Computed values

DFT (r2SCAN) run on BaMnPtO6 (P312, no. 149), at 300 K finished: median speed (heat carriers along the best direction) = 1.9 km/s, median lifetime (heat carriers along the best direction) = 9.6 ps
DFT (r2SCAN) run on BiPt3O8 (P63mc), at 600 K finished: median speed (heat carriers along the best direction) = 2.0 km/s, median lifetime (heat carriers along the best direction) = 15 ps
DFT (r2SCAN) run on CuAuSe2S2 (P2_1/m, no. 11), at 600 K finished: median speed (heat carriers along the best direction) = 1.6 km/s, median lifetime (heat carriers along the best direction) = 17 ps
r2SCAN+U run on Mn3Ga2O8 (C2/m, no. 12), at 600 K finished: median speed (heat carriers along the best direction) = 3.0 km/s, median lifetime (heat carriers along the best direction) = 5.0 ps
r2SCAN+rVV10 run on Al2Te2Se (Imm2, no. 44), at 300 K finished: median speed (heat carriers along the worst direction) = 1.2 km/s, median lifetime (heat carriers along the worst direction) = 34 ps
r2SCAN+rVV10 run on SnO (Pmn21), at 300 K finished: median speed (heat carriers along the best direction) = 2.4 km/s, median lifetime (heat carriers along the best direction) = 42 ps
r2SCAN+rVV10 run on TeO3 (C2/m, no. 12), at 600 K finished: median speed (heat carriers along the best direction) = 3.7 km/s, median lifetime (heat carriers along the best direction) = 15 ps
r2SCAN+rVV10 run on alpha-PtO2 (P-3m1, no. 164), at 600 K finished: median speed (heat carriers along the best direction) = 3.5 km/s, median lifetime (heat carriers along the best direction) = 27 ps
DFT (r2SCAN) run on Nb2C (Pnma, no. 62), at 300 K finished: median speed (heat carriers along the worst direction) = 2.1 km/s, median lifetime (heat carriers along the worst direction) = 58 ps
DFT (r2SCAN) run on RbEu(SO4)2 (C2/c, no. 15), at 600 K finished: median speed (heat carriers along the best direction) = 1.5 km/s, median lifetime (heat carriers along the best direction) = 2.3 ps
DFT (r2SCAN) run on Rb2MoO3(SeO3) (Pnma, no. 62), at 300 K finished: median speed (heat carriers along the worst direction) = 1.5 km/s
r2SCAN+rVV10 run on CdAs2 (I4_122, no. 98), at 300 K finished: median speed (heat carriers along the worst direction) = 1.5 km/s, median lifetime (heat carriers along the worst direction) = 40 ps
r2SCAN+rVV10 run on AlSe (C2/m), at 300 K finished: median speed (heat carriers along the best direction) = 1.8 km/s, median lifetime (heat carriers along the best direction) = 17 ps
DFT (r2SCAN) run on Mg2GaO2(BO3) (Pbam, no. 55), at 300 K finished: median speed (heat carriers along the best direction) = 3.9 km/s, median lifetime (heat carriers along the best direction) = 3.8 ps
DFT (r2SCAN) run on NaBeSb (P6_3/mmc, no. 194), at 300 K finished: median speed (heat carriers along the best direction) = 2.3 km/s, median lifetime (heat carriers along the best direction) = 12 ps
DFT (r2SCAN) run on InSbO4 (Cmmm, no. 65), at 300 K finished: median speed (heat carriers along the best direction) = 3.4 km/s, median lifetime (heat carriers along the best direction) = 14 ps
r2SCAN+rVV10 run on Bi3ScS6 (P2_1/m, no. 11), at 300 K finished: median speed (heat carriers along the best direction) = 1.2 km/s, median lifetime (heat carriers along the best direction) = 2.7 ps
DFT (r2SCAN) run on Ca3BN3 (P4/mmm), at 600 K finished: median speed (heat carriers along the worst direction) = 2.8 km/s, median lifetime (heat carriers along the worst direction) = 2.5 ps
r2SCAN+rVV10 run on PbHfS3 (Pnma, no. 62), at 600 K finished: median speed (heat carriers along the best direction) = 1.4 km/s, median lifetime (heat carriers along the best direction) = 2.9 ps
DFT (r2SCAN) run on ScSbO4 (Cmmm, no. 65), at 300 K finished: median speed (heat carriers along the best direction) = 3.8 km/s, median lifetime (heat carriers along the best direction) = 10 ps
DFT (r2SCAN) run on PtGe2 (Pnnm), at 600 K finished: median speed (heat carriers along the best direction) = 2.0 km/s, median lifetime (heat carriers along the best direction) = 13 ps
r2SCAN+rVV10 run on Cs2UO2Se2 (C2/m, no. 12), at 600 K finished: median speed (heat carriers along the best direction) = 1.1 km/s, median lifetime (heat carriers along the best direction) = 3.2 ps
r2SCAN+U run on InGaCrF6 (C2), at 300 K finished: median speed (heat carriers along the best direction) = 1.3 km/s, median lifetime (heat carriers along the best direction) = 1.4 ps
DFT (r2SCAN) run on LiPbP3O9 (P-1, no. 2), at 300 K finished: median speed (heat carriers) = 2.1 km/s